Crystal & Space group & Case & Method & Remark & Result \\
\hline
SrZr$_{2}$F$_{11}$ & Ibam & - & DFT-r2SCAN & - & average net Bader charge per Sr atom 1.77 e; average net Bader charge per Zr atom 2.91 e; average net Bader charge per F atom -0.69 e \\
Mg2Ag3Al & Cmcm & - & DFT-r2SCAN & - & imaginary part of the interband dielectric function at 3 eV 9.5; imaginary part of the interband dielectric function at 5 eV 2.5 \\
SrYPd$_{2}$In$_{4}$ & Amm2 & - & DFT-r2SCAN & - & PDOS(E$_{F}$) of strontium 4d orbitals per eV per atom of Sr 0.41; PDOS(E$_{F}$) of yttrium 4d orbitals per eV per atom of Y 0.85; PDOS(E$_{F}$) of palladium 4d orbitals per eV per atom of Pd 0.15; PDOS(E$_{F}$) of indium 5s orbitals per eV per atom of In 0.067; PDOS(E$_{F}$) of indium 5p orbitals per eV per atom of In 0.44 \\
MoFe$_{2}$Pt$_{5}$ & Pbam & - & DFT-r2SCAN & - & Mo–Pt nearest-neighbor distance 2.69 Å; Fe–Pt nearest-neighbor distance 2.71 Å; shortest Pt–Pt distance 2.73 Å \\
SrBiO2(NO3) & Cm & - & DFT-r2SCAN & - & upper bound on the polarization switching barrier 639 meV/atom; ideal polarisation reversal field (upper limit) 267 MV/cm; total-energy difference E(nonpolar reference) − E(polar) 639 meV/atom \\
Pd2CuBi & P4/mmm & - & DFT-r2SCAN & - & real part of the dielectric function at 633 nm -9.8; imaginary dielectric function ε$_{2}$(633 nm) 21 \\
Fe(SCN)$_{2}$ & C2/m & - & r²SCAN+rVV10 & - & K/G 1.99; longitudinal wave speed c$_{L}$ 4.21 km/s; transverse acoustic velocity 2.31 km/s; mean sound speed 2.58 km/s; Θ$_{D}$ 302 K; κ$_{L}$,min 0.76 W/mK \\
GeVS$_{2}$ & P6$_{3}$/mmc & - & DFT-r2SCAN & - & abs(C$_{Q}$) for V 4.33 MHz; highest-frequency V NQR line 0.928 MHz; main component V$_{zz}$ of the EFG tensor at S 1.43 ×10²¹ V/m²; η$_{Q}$(S) 0.00; abs(C$_{Q}$) for S 2.40 MHz; highest-frequency S NQR line 1.20 MHz \\
ZrSiCSn & P3m1 & - & DFT-PBEsol & without LO-TO splitting & highest-frequency Γ mode without LO–TO splitting 854 cm⁻¹ \\
Tl$_{2}$WO$_{4}$ & P$\bar{3}$m1 & - & DFT-r2SCAN & - & W–O nearest-neighbor distance 1.78 Å; Tl–O nearest-neighbor distance 2.40 Å \\
CoNiCuSi & F$\bar{4}$3m & - & DFT-r2SCAN & - & colour parameter L* 78; a* value 0.00; b* value 9; CIELAB chroma C* 9 \\
Cu$_{2}$Zn$_{0.25}$Mn$_{0.75}$SiS$_{4}$ & Pmn2$_{1}$ & random solid solution & DFT-r2SCAN & - & average sphere-integrated spin moment magnitude per Mn atom 4.16 μ_B \\
TiAs$_{2}$S$_{6}$ & R3 & ε$_{biax}$ = +1.5% in the (0001) plane, all other strains zero & r²SCAN+D3(BJ) & without LO-TO splitting & highest-frequency Γ mode without LO–TO splitting 403 cm⁻¹ \\
D019 Ti$_{3}$Al(10$\bar{1}$0) on a tetragonal Bi$_{2}$O$_{2}$Se(112) substrate & - & - & r²SCAN+rVV10 & this method failed a lab check: work of separation & work per unit area to separate the interface into two free surfaces 3.55 J m-2 \\
YRuRh$_{2}$B & P4/mmm & - & DFT-r2SCAN & metallic, and in good metals electrons carry most of the heat & K/G 1.83; longitudinal wave speed c$_{L}$ 6.11 km/s; transverse acoustic velocity 3.43 km/s; mean sound speed 3.82 km/s; Θ$_{D}$ 466 K; κ$_{L}$,min 1.2 W/mK \\
K$_{2}$ScBiTe$_{4}$ & P2/m & - & mBEEF & - & calculated energy band gap 1.74 eV \\
PtS & P4$_{2}$/mmc & F atom occupying a S lattice site (F$_\text{S}$), Δμ at the growth limit of lowest defect ΔH$_{f}$ & r²SCAN with HSE06 band edges & - & defect formation energy of the +1 charge state for E$_{F}$ at the valence band edge 0.47 eV; defect formation energy of the 0 charge state for E$_{F}$ at the valence band edge 1.92 eV \\
K4PaPu3O12 & Im-3m & - & r²SCAN+U & - & V/N 15.8 Å3/atom \\
Sr$_{2}$FeScO$_{5}$ & Cmc2$_{1}$ & at a temperature of 600 K & r²SCAN+U & - & 50% thermal conductivity accumulation frequency 67 cm⁻¹; 90% thermal conductivity accumulation frequency 259 cm⁻¹ \\
Ti3MnRh4 & P4/mmm & - & DFT-r2SCAN & - & Ti–Rh nearest-neighbor distance 2.65 Å; Mn–Rh nearest-neighbor distance 2.69 Å \\
CaSr$_{3}$Pd & Fmm2 & - & DFT-HSE06 & - & near-Fermi-level density of states (DOS, window half-width ≈ 0.4 eV) 0.623 states/eV per atom \\
La$_{2}$Rh$_{3}$Bi$_{2}$ & I2$_{1}$3 & - & DFT-r2SCAN & - & main component V$_{zz}$ of the EFG tensor at Bi -44.7 ×10²¹ V/m²; η$_{Q}$(Bi) 0.00; abs(C$_{Q}$) for Bi 456 MHz; highest-frequency Bi NQR line 76.0 MHz \\
Zr$_{2}$NiIr & Pmn2$_{1}$ & - & DFT-r2SCAN & - & optical absorption per unit volume of a small spherical particle in water between 400 and 700 nm 13 μm²/μm³; optical absorption per unit volume of a small spherical particle in water between 700 and 1350 nm 4.6 μm²/μm³ \\
Ag$_{3}$Au$_{3}$Ge$_{10}$P$_{12}$ (10$\bar{1}$0) & R3m & - & r²SCAN+rVV10 & may be polar & surface energy 1.03 J m-2 \\